First-principles data

Compound & Space group & Functional & Result \\
\hline
KCa(CO3)F & P-6m2 & DFT (r2SCAN) & unit cell volume 99.54 Å³; number of atoms in the cell 7; volume per atom 14.22 Å³ \\
TlMn2OF7 & Imm2 & r2SCAN+U & unit cell volume 294.8 Å³; number of formula units Z 2 \\
TiCoSi & P4/nmm & BEEF-vdW & unit cell volume 80.06 Å³; number of formula units Z 2 \\
La2FeAlO6 & P4/mmm & DFT (r2SCAN) & unit cell volume 114.4 Å³; number of formula units Z 1 \\
Ag2TaNbO6 & R3 & DFT (r2SCAN) & unit cell volume (hexagonal axes) 406.3 Å³; number of formula units Z 3 \\
CsKNa2Cd4P4 & I4mm & PET-OMAD-S (machine-learned potential) & unit cell volume 613.1 Å³; number of formula units Z 2 \\
Y2O2(SeO3) & P-1 & DFT (r2SCAN) & unit cell volume 247.4 Å³; number of atoms in the cell 16; volume per atom 15.46 Å³ \\
SrTaN2 & R-3m, rhombohedral & DFT (r2SCAN) & unit cell volume (hexagonal axes, 12 atoms) 158.0 Å³ \\
AuAg6Zn2 & C2/m, monoclinic & PET-OMat-S (machine-learned potential) & unit cell volume 308.9 Å³; number of atoms in the cell 18 \\
CuInSn & P4/nmm & DFT (r2SCAN) & unit cell volume (6 atoms) 128.5 Å³ \\
Sr2CaOs9Pt3Sb36 & P-3 & DFT (r2SCAN) & unit cell volume (Z = 1) 1242 Å³; volume per atom 24.35 Å³ \\
NaSeO4 & P-1, triclinic & DFT (LDA) & unit cell volume 160.7 Å³; number of formula units Z 2 \\